Computed values

We ran r2SCAN meta-GGA on tetragonal potassium palladium fluoride K2PdF4 (No. 139) and found that its unit-cell volume is 238.8 Å³ and its number of formula units Z is 2.
We ran HSE06 hybrid DFT on Ag2Al2SeS3 (C2) and found that its unit-cell volume is 355.1 Å³, its number of atoms in the cell is 16 and its volume per atom is 22.19 Å³.
We ran rev-vdW-DF2 on trigonal titanium tin telluride TiSnTe4 (No. 156) and found that its unit-cell volume is 185.9 Å³ and its number of atoms in the cell is 6.
When cubic actinium oxide Ac2O3 (No. 206) is calculated with HSE06 hybrid DFT, the unit-cell volume (80 atoms) is 1634 Å³ and the volume per atom is 20.43 Å³.
We ran r2SCAN meta-GGA on tetragonal W-Co-Ni compound WCoNi2 (No. 139) and found that its unit-cell volume (Z = 2) is 91.81 Å³.
When rutile-type FeF2 is calculated with DFT (PBE) (remark: not the ground state), the unit-cell volume is 75.77 Å³ and the number of formula units Z is 2.
We ran r2SCAN meta-GGA on tetragonal Mg-La-Zn-In compound MgLaZnIn2 (No. 119) and found that its unit-cell volume is 247.5 Å³, its number of formula units Z is 2 and its volume per atom is 24.75 Å³.
We ran DFT (PBEsol) on Sn2Ge2SeTe3 (P-1) and found that its unit-cell volume (8 atoms) is 217.1 Å³ and its volume per atom is 27.13 Å³.